DFT results

r²SCAN run on LaAlPb (space group I41md) finished: decomposition energy (negative if stable) = 107 meV per atom, density of states at the Fermi energy = 0.29 per eV per atom
rev-vdW-DF2 run on Ti2AcNaO6 (space group Amm2) finished: decomposition energy (negative if stable) = -21 meV per atom
r²SCAN run on KClO4 (space group C2/c) finished: decomposition energy (negative if stable) = 42 meV per atom
r2SCAN+rVV10 run on TlLiSb2 (space group P4/mmm) finished: decomposition energy (negative if stable) = 62 meV per atom, density of states at the Fermi energy = 0.30 per eV per atom
r2SCAN+U run on FeTcF7 (space group P-1) finished: decomposition energy (negative if stable) = 75 meV per atom
r²SCAN run on Ca2Co3Fe2O10 (space group P1) finished: decomposition energy (negative if stable) = 58 meV per atom, cohesive energy Ec = 5.16 eV atom⁻¹
r²SCAN run on OsNiRe2 (space group Ama2) finished: decomposition energy (negative if stable) = 35 meV per atom
r2SCAN+rVV10 run on Cd2Ba3O3Se2 (space group R3m) finished: decomposition energy (negative if stable) = 29 meV per atom
r²SCAN run on MnH2 (space group I4/mmm) finished: decomposition energy (negative if stable) = 11 meV per atom, density of states at the Fermi energy = 0.18 per eV per atom
r²SCAN run on Y2LiNaO4 (space group Pmma) finished: decomposition energy (negative if stable) = 24 meV per atom
vdW-DF3-opt2 run on ZrIBr (space group Pnma) finished: decomposition energy (negative if stable) = 9 meV per atom
r2SCAN+U run on Co3OF4 (space group Imm2) finished: decomposition energy (negative if stable) = 34 meV per atom
GGA-PBE run on YMg3 (space group R-3m) finished: decomposition energy (negative if stable) = 13 meV per atom, density of states at the Fermi energy = 0.92 per eV per atom
r²SCAN run on PdFe3Sm4O12 (space group P21/c) finished: decomposition energy (negative if stable) = 28 meV per atom
HSE run on Ba2LuNbO6 (space group I4/m) finished: decomposition energy (negative if stable) = -59 meV per atom
r2SCAN+D4 run on LaAgSeCl2 (space group Cmcm) finished: decomposition energy (negative if stable) = 96 meV per atom
r2SCAN+rVV10 run on LaYI3 (space group C2/m) finished: decomposition energy (negative if stable) = 69 meV per atom
r2SCAN+U run on NaV2F5 (space group I4mm) finished: decomposition energy (negative if stable) = 456 meV per atom
r2SCAN+rVV10 run on RhAsTe (space group Pmn21) finished: decomposition energy (negative if stable) = 28 meV per atom, density of states at the Fermi energy = 0.08 per eV per atom
r2SCAN+rVV10 run on AsF3 (space group P212121) finished: decomposition energy (negative if stable) = 7 meV per atom
r2SCAN+rVV10 run on Fe2TeO6 (space group P21) finished: decomposition energy (negative if stable) = 39 meV per atom
r2SCAN+rVV10 run on demicheleite-(Cl) (BiSCl) (space group Pnma) finished: decomposition energy (negative if stable) = 28 meV per atom
r²SCAN run on KN3 (space group P4/mmm) finished: decomposition energy (negative if stable) = 25 meV per atom
r2SCAN+rVV10 run on NbVO4H (space group Cc) finished: decomposition energy (negative if stable) = 54 meV per atom, density of states at the Fermi energy = 0.10 per eV per atom
r²SCAN run on VMn2O4 (space group P-1) finished: decomposition energy (negative if stable) = 1 meV per atom
r2SCAN+rVV10 run on SrBaSiSe4 (space group P21) finished: decomposition energy (negative if stable) = -10 meV per atom
r²SCAN run on ZrAl3ZnN5 (space group R3m) finished: decomposition energy (negative if stable) = 28 meV per atom
r2SCAN+U run on VB3O6 (space group P-1) finished: decomposition energy (negative if stable) = 54 meV per atom
HSE run on Ag3F2 (space group I4/mmm) finished: decomposition energy (negative if stable) = 21 meV per atom
r2SCAN+rVV10 run on Be2CaSi2 (space group I4/mmm) finished: decomposition energy (negative if stable) = 23 meV per atom, density of states at the Fermi energy = 0.19 per eV per atom
r²SCAN run on VNaO3 (space group R-3) finished: decomposition energy (negative if stable) = 48 meV per atom
r²SCAN run on Cr2Mn2NiO8 (space group C2/m) finished: decomposition energy (negative if stable) = 99 meV per atom